| Formula | Symmetry | System | Theory | Remark | Surface energy γ [J/m^2] |
|---|---|---|---|---|---|
| (0001) AgRh3Mg4 surface | #166 | - | r2SCAN | - | 1.48 |
| (011) Bi2TlF7 surface | #14 | - | r2SCAN | - | 0.19 |
| (0001) PbRbIO6 surface | #182 | terminated by half a plane of Rb over 3 O | r2SCAN | - | 0.30 |
| (112) BiSrS2F surface | #129 | terminated by SrS over Bi | r²SCAN+rVV10 | - | 0.57 |
| (110) Sc5Sb4S surface | #139 | 11.4 Å thick film | r2SCAN | - | 0.48 |
| SnTe2 | P-3m1 | (01-13) surface | r²SCAN+rVV10 | - | 0.25 |
| La6Rh5 | P-31c | (11-20) surface | r2SCAN | - | 0.95 |
| Sc2Zr3CoNi4Sn5 | C2 | (10-2) surface | r2SCAN | - | 1.69 |
| (211) SnNi4Sb12 surface | #204 | spin-paired calculation | r2SCAN | - | 0.47 |
| (0001) In5Ba6N surface | #167 | terminated by half a plane of N over In | r2SCAN | - | 0.60 |
| YScPd4Sn2 | R-3m | (11-20) surface, 4.6 Å film | r2SCAN | - | 1.10 |
| (100) Al2Co4MnHf surface | #123 | - | r2SCAN | - | 2.29 |
| (10-10) Al3Ru6TaTi2 surface | #164 | 7.4 Å thick film | HSE06 | doubtful: it includes the strain energy of another functional's geometry | 3.04 |
| (010) ZnNi3La3 surface | #63 | spin-paired calculation | PBEsol | - | 1.02 |
| (221) Pr3TlO6 surface | #36 | - | r2SCAN | may be polar | 0.98 |
| (001) n = 2 Ruddlesden–Popper Ti2Sr3O7 surface | - | - | r2SCAN | - | 0.73 |
| Zr5S2 | C2/c | (001) surface, 9.6 Å film | MACE-MPA-0 (machine-learned potential) | - | 1.40 |
| (100) SnInMg2Sr surface | #107 | 11.7 Å thick film | HISS | doubtful: it includes the strain energy of another functional's geometry | 0.82 |
| (0001) Al7Ga5O16 surface | #160 | - | r2SCAN | may be polar | 0.93 |
| (010) RuCa2Si2 surface | #12 | 8.5 Å thick film | r²SCAN+rVV10 | - | 1.44 |
| (100) Al8Fe2La surface | #55 | terminated by Al over 2 Al | r2SCAN | - | 1.43 |
| Lu2MgO4 | Fd-3m | (210) surface | r2SCAN | - | 1.46 |
| Hägg carbide (Fe5C2) | - | (001) surface, 4.9 Å thick film | MACE-MPA-0 (machine-learned potential) | - | 2.66 |
| Co2NiPt3 | P21/m | (12-1) surface | r2SCAN | - | 1.78 |